MgGa2Te4 in I-4 by HSE06, on the structure from r2SCAN+rVV10 => electronic permittivity in HSE06 7.42
ordered KBr0.5Cl2.5 in R-3m by HSE06, on the structure from r2SCAN+rVV10 => electronic permittivity in HSE06 3.30
β-lead phosphate by HSE06, on the structure from r2SCAN+rVV10 => electronic permittivity in HSE06 4.16
Tl3BO3 in P63/m by HSE06, on the structure from r2SCAN => electronic permittivity in HSE06 5.19
lithium hexafluorotantalate in R-3 by HSE06, on the structure from r2SCAN => electronic permittivity in HSE06 2.07
ZnBe2N2 in I-4m2 by HSE06, on the structure from r2SCAN => electronic permittivity in HSE06 4.82
vanadium pentoxide in P4/n by HSE06, on the structure from r2SCAN => electronic permittivity in HSE06 4.89 [experiment: V2O5 (Pmmn): electronic permittivity = 4]